| crystal | space group | functional | result |
|---|---|---|---|
| Ir₄Ga₈B (iridium gallium boride) | I4₁/acd, #142 | DFT-r2SCAN | unscreened free-carrier plasma energy ħω_p 1.95 eV; minimum unscreened plasma energy over polarizations 1.38 eV; lowest plasmon frequency 18.23 eV; solar absorptance αs (opaque) 55 %; VLT (10 nm film) 22 %; spectral width of the indefinite-permittivity range 0.00 eV |
| YScBiTe (yttrium scandium bismuth telluride) | R3m, #160 | r2SCAN+rVV10 | unscreened free-carrier plasma energy ħω_p 2.18 eV; minimum unscreened plasma energy over polarizations 1.67 eV; lowest plasmon frequency 15.28 eV; onset of interband transitions 0.40 eV; solar absorptance αs (opaque) 61 %; VLT (10 nm film) 40 % |
| Zr₄In₅Ga₂ intermetallic | P2/m, #10 | DFT-r2SCAN | unscreened free-carrier plasma energy ħω_p 2.44 eV; minimum unscreened plasma energy over polarizations 1.68 eV; lowest plasmon frequency 14.34 eV; solar absorptance αs (opaque) 45 %; VLT (10 nm film) 19 %; spectral width of the indefinite-permittivity range 0.00 eV |
| La₃Pd₂CuIn₃ intermetallic | P6̄2m, #189 | DFT-r2SCAN | unscreened free-carrier plasma energy ħω_p 3.25 eV; minimum unscreened plasma energy over polarizations 2.49 eV; lowest plasmon frequency 11.92 eV; −ε1/ε2 at 633 nm 0.10; solar absorptance αs (opaque) 42 %; VLT (10 nm film) 26 % |
| Nb6MoNi | I4/mmm | DFT-r2SCAN | unscreened free-carrier plasma energy ħω_p 4.79 eV; minimum unscreened plasma energy over polarizations 3.96 eV; lowest plasmon frequency 11.82 eV; −ε1/ε2 at 633 nm 0.40; solar absorptance αs (opaque) 30 %; VLT (10 nm film) 15 % |
| CaPd₄As₃ (calcium palladium arsenide) | P4/mmm, #123 | DFT-r2SCAN | unscreened free-carrier plasma energy ħω_p 4.83 eV; minimum unscreened plasma energy over polarizations 4.58 eV; lowest plasmon frequency 14.45 eV; solar absorptance αs (opaque) 45 %; VLT (10 nm film) 36 %; spectral width of the indefinite-permittivity range 0.00 eV |
| Ti2AgZn | P4/mmm | DFT-r2SCAN | unscreened free-carrier plasma energy ħω_p 4.51 eV; minimum unscreened plasma energy over polarizations 3.34 eV; lowest plasmon frequency 13.14 eV; solar absorptance αs (opaque) 42 %; VLT (10 nm film) 25 %; spectral width of the indefinite-permittivity range 0.00 eV |
| AgAu6Ga | Amm2 | DFT-r2SCAN | unscreened free-carrier plasma energy ħω_p 6.70 eV; minimum unscreened plasma energy over polarizations 6.06 eV; −ε1/ε2 at 633 nm 1.8; solar absorptance αs (opaque) 22 %; VLT (10 nm film) 39 %; spectral width of the indefinite-permittivity range 0.00 eV |
| CeNi₂Si₂ (cerium nickel silicide) | I4/mmm, #139 | DFT-r2SCAN | unscreened free-carrier plasma energy ħω_p 3.53 eV; minimum unscreened plasma energy over polarizations 3.31 eV; lowest plasmon frequency 16.05 eV; −ε1/ε2 at 633 nm 0.32; solar absorptance αs (opaque) 45 %; VLT (10 nm film) 41 % |
| CuPtSe4 | P2/m | DFT-r2SCAN | unscreened free-carrier plasma energy ħω_p 3.21 eV; minimum unscreened plasma energy over polarizations 2.27 eV; lowest plasmon frequency 20.32 eV; solar absorptance αs (opaque) 48 %; VLT (10 nm film) 27 %; spectral width of the indefinite-permittivity range 0.12 eV |
| La3ZrAs4 | Cmmm | r2SCAN+rVV10 | unscreened free-carrier plasma energy ħω_p 3.40 eV; minimum unscreened plasma energy over polarizations 3.32 eV; lowest plasmon frequency 0.89 eV; transparency window width above the plasmon energy 0.12 eV; solar absorptance αs (opaque) 62 %; VLT (10 nm film) 36 % |
| YNi₅B₂ (yttrium nickel boride) | Immm, #71 | DFT-r2SCAN | unscreened free-carrier plasma energy ħω_p 4.32 eV; minimum unscreened plasma energy over polarizations 3.33 eV; lowest plasmon frequency 17.88 eV; −ε1/ε2 at 633 nm 0.40; solar absorptance αs (opaque) 36 %; VLT (10 nm film) 22 % |
| YScMg₂ intermetallic | Fm3̄m, #225 | DFT-r2SCAN | unscreened free-carrier plasma energy ħω_p 3.48 eV; minimum unscreened plasma energy over polarizations 3.42 eV; lowest plasmon frequency 11.64 eV; −ε1/ε2 at 633 nm 0.26; solar absorptance αs (opaque) 44 %; VLT (10 nm film) 31 % |
| Pt₂B (platinum boride) | Fm3̄m, #225 | DFT-r2SCAN | unscreened free-carrier plasma energy ħω_p 8.10 eV; lowest plasmon frequency 15.59 eV; −ε1/ε2 at 633 nm 0.13; solar absorptance αs (opaque) 32 %; VLT (10 nm film) 24 %; interband ε2 averaged over 800–2500 nm 13 |
| Nb₂NiRh₂ intermetallic | C2/m, #12 | DFT-r2SCAN | unscreened free-carrier plasma energy ħω_p 4.39 eV; minimum unscreened plasma energy over polarizations 4.12 eV; lowest plasmon frequency 11.28 eV; −ε1/ε2 at 633 nm 0.01; solar absorptance αs (opaque) 36 %; VLT (10 nm film) 15 % |
| LaMg₄Ag₂ intermetallic | Cmmm, #65 | DFT-r2SCAN | unscreened free-carrier plasma energy ħω_p 5.53 eV; minimum unscreened plasma energy over polarizations 4.68 eV; lowest plasmon frequency 10.40 eV; −ε1/ε2 at 633 nm 1.1; solar absorptance αs (opaque) 26 %; VLT (10 nm film) 34 % |